Simulation summary

- C-H glass (14 at.% H, balance C, density 2.165 g/cm³): r2SCAN+rVV10 (remark: a learned potential made the glass) system pressure 2.9 GPa
- Si–B glass (43 at.% Si and 57 at.% B, density 2.421 g/cm³): r2SCAN+rVV10 (remark: a learned potential made the glass) system pressure -2.5 GPa
- Si–C glass (67 at.% Si and 33 at.% C, density 2.376 g/cm³): r2SCAN+rVV10 (remark: a learned potential made the glass) system pressure -6.3 GPa